Task: estimate the r2SCAN+U result for FeCs2O4 (#62).
Answer: isochoric heat capacity (50 K) 65.1 J/(mol K), isochoric heat capacity (100 K) 96.6 J/(mol K), isochoric heat capacity (200 K) 125.3 J/(mol K), isochoric heat capacity (298 K) 141.4 J/(mol K), isochoric heat capacity (600 K) 162.4 J/(mol K) and isochoric heat capacity (1000 K) 170.1 J/(mol K)

Q: What does r²SCAN give for Co5Ca2Ge4 (#69)?
A: The energy above hull is 125 meV/atom, the cohesive energy is 4.17 eV/atom, the states at Fermi level is 0.33 per eV per atom, the unenhanced Sommerfeld coefficient is 8.7 mJ/(mol K²) and the density is 6.28 g/cm³.